First-principles data

At the r2SCAN meta-GGA level, Hf2Co7 intermetallic [No. 69] shows a Co–Co nearest-neighbor distance of 2.27 angstrom and a shortest Hf–Co distance of 2.68 angstrom.
At the r2SCAN meta-GGA level, calcium zinc silicide (Ca2Zn5Si3) [No. 115] shows a shortest Zn–Si distance of 2.43 angstrom, a Si–Si nearest-neighbor distance of 2.48 angstrom, a Zn–Zn nearest-neighbor distance of 2.54 angstrom and a shortest Ca–Zn distance of 3.17 angstrom.
According to r2SCAN meta-GGA, Rh4PtGa intermetallic [No. 65] has a Rh–Rh nearest-neighbor distance of 2.63 angstrom, a shortest Rh–Ga distance of 2.70 angstrom and a shortest Rh–Pt distance of 2.71 angstrom.
At the r2SCAN meta-GGA level, titanium tantalum boride (TiTa3B8) [No. 191] shows a B–B nearest-neighbor distance of 1.78 angstrom, a shortest Ti–B distance of 2.38 angstrom and a shortest Ta–B distance of 2.42 angstrom.
At the r2SCAN meta-GGA level, cobalt indium selenide (Co5InSe8) [No. 12] shows a shortest Co–Se distance of 2.33 angstrom and a shortest In–Se distance of 3.29 angstrom.
At the r2SCAN+U level, magnesium molybdenum oxide (MgMo2O4) [No. 227] shows a shortest Mg–O distance of 1.99 angstrom and a shortest Mo–O distance of 2.15 angstrom.
At the r2SCAN meta-GGA level, lanthanum titanium germanide (LaTiGe) [No. 139] shows a shortest Ti–Ge distance of 2.78 angstrom and a shortest La–Ge distance of 3.13 angstrom.
At the r2SCAN+rVV10 level, ZnC8O4F4·4H2O [P-1] shows a shortest H–O distance of 0.97 angstrom, a shortest C–O distance of 1.26 angstrom, a shortest C–F distance of 1.33 angstrom, a C–C nearest-neighbor distance of 1.38 angstrom and a shortest Zn–O distance of 2.07 angstrom.